formula & symmetry & method & result \\
\hline
Ca3In2O6 & I4/mmm, #139 & r2SCAN meta-GGA & volume of the unit cell 320.6 Å³; number of atoms in the cell 22 \\
GeNaO5Ta & C2/c, #15 & SCAN & volume of the unit cell (32 atoms) 406.7 Å³ \\
K2Pd3Te4 & Fddd, #70 & HSE06 hybrid DFT & volume of the unit cell (Z = 8) 2223 Å³; volume per atom 30.87 Å³ \\
CuNiSi2V2 & Pmn21, #31 & r2SCAN meta-GGA & volume of the unit cell (12 atoms) 148.4 Å³; volume per atom 12.37 Å³ \\